{"compound": "cesium potassium sulfide CsKS", "space_group": "#216", "method": "PBEsol", "volume of the unit cell (12 atoms) [Å³]": 458.9}
{"compound": "magnesium manganese oxide MgMnO2", "space_group": "#166", "method": "r2SCAN+U", "volume of the unit cell (hexagonal axes, 12 atoms) [Å³]": 121.8, "volume per atom [Å³]": 10.15}
{"compound": "CNa6S", "space_group": "#187", "method": "PET-MAD-S 1.6 (machine-learned potential)", "volume of the unit cell (Z = 1) [Å³]": 167.7}
{"compound": "copper zinc oxide CuZn23O24", "space_group": "#12", "method": "r2SCANh", "volume of the unit cell [Å³]": 924.5, "number of formula units Z": 2}
{"compound": "CHf3NP", "space_group": "#164", "method": "r²SCAN", "volume of the unit cell (Z = 2) [Å³]": 166.6}
{"compound": "wurtzite-stannite Ag2S4SiZn", "method": "PET-OMat-S (machine-learned potential)", "volume of the unit cell [Å³]": 340.8, "number of formula units Z": 2, "volume per atom [Å³]": 21.30}
{"compound": "Co3Si", "space_group": "Fm-3m", "method": "revTPSS", "volume of the unit cell [Å³]": 166.7, "number of atoms in the cell": 16, "volume per atom [Å³]": 10.42}
{"compound": "As2PbTe4", "space_group": "#62", "method": "r2SCAN+rVV10", "volume of the unit cell (Z = 4) [Å³]": 851.8}
{"compound": "lanthanum silicide La5Si3", "space_group": "#140", "method": "PET-OMat (a learned potential that was trained on PBE), at its own relaxed structure and not DFT's", "volume of the unit cell [Å³]": 893.8, "number of formula units Z": 4}
{"compound": "sodium copper sulfide NaCuS", "space_group": "#187", "method": "PBEsol", "volume of the unit cell (Z = 1) [Å³]": 53.48}
{"compound": "intermetallic TiNbMo2", "space_group": "#6", "method": "revTPSS", "volume of the unit cell [Å³]": 64.58, "number of atoms in the cell": 4}
{"compound": "lithium zirconium sulfide LiZr2S3", "space_group": "#182", "method": "r²SCAN", "volume of the unit cell (Z = 4) [Å³]": 416.2}
{"compound": "indium antimonate", "space_group": "#109", "method": "r2SCAN+rVV10", "volume of the unit cell (Z = 4) [Å³]": 292.1}
{"compound": "manganese nickel gallium antimonide MnNiGaSb", "space_group": "#156", "method": "r2SCAN+rVV10", "volume of the unit cell (Z = 1) [Å³]": 68.68, "volume per atom [Å³]": 17.17}
{"compound": "intermetallic BaMgGa", "space_group": "#129", "method": "r²SCAN", "volume of the unit cell [Å³]": 183.3, "number of atoms in the cell": 6, "volume per atom [Å³]": 30.54}
{"compound": "ordered Sn0.875Si0.125", "space_group": "#121", "method": "SCAN+rVV10", "volume of the unit cell (16 atoms) [Å³]": 414.4}
{"compound": "carbon diselenide", "space_group": "#167", "method": "r2SCAN+D3(BJ)", "volume of the unit cell (hexagonal axes) [Å³]": 2120, "number of atoms in the cell": 72, "volume per atom [Å³]": 29.45}
{"compound": "cobalt platinum boride CoPtB", "space_group": "#69", "method": "PBEsol", "volume of the unit cell (Z = 8) [Å³]": 252.0}
{"compound": "Mo2S3Se", "space_group": "P3m1", "method": "LDA", "volume of the unit cell (6 atoms) [Å³]": 105.0}
{"compound": "SeTe4Zn5", "space_group": "#156", "method": "r2SCAN+rVV10", "volume of the unit cell [Å³]": 539.6, "number of formula units Z": 2, "volume per atom [Å³]": 26.98}
{"compound": "intermetallic Mg14ZnSn", "space_group": "#38", "method": "PET-OMat-S (machine-learned potential)", "volume of the unit cell (Z = 2) [Å³]": 715.0}
{"compound": "Al3GeMn3Si2", "space_group": "#42", "method": "TM", "remark": "doubtful: the cell isn't fully relaxed", "volume of the unit cell [Å³]": 436.2, "number of atoms in the cell": 36}
{"compound": "potassium neodymium telluride KNdTe2", "space_group": "#166", "method": "r²SCAN", "volume of the unit cell (hexagonal axes, Z = 3) [Å³]": 453.1}
{"compound": "F8MgO2V2", "space_group": "#12", "method": "r2SCAN+D3(BJ)", "volume of the unit cell (26 atoms) [Å³]": 357.3, "volume per atom [Å³]": 13.74}